Simulation summary

orthorhombic chromium arsenide by PBEsol, at 300 K with vibrations, on the crystal relaxed again in that => unit-cell volume 124.5 Å³, number of atoms in the cell 8, volume per atom 15.56 Å³
tetragonal Na3CrO4 in No. 121 by r2SCAN+U => unit-cell volume 217.1 Å³, number of atoms in the cell 16, volume per atom 13.57 Å³
AuAg3 in Cmmm by EAM (force field) => unit-cell volume 134.7 Å³, number of atoms in the cell 8
LaHf2CoIr in Cmcm by MACE-MPA-0 (machine-learned potential) => unit-cell volume 434.4 Å³, number of atoms in the cell 20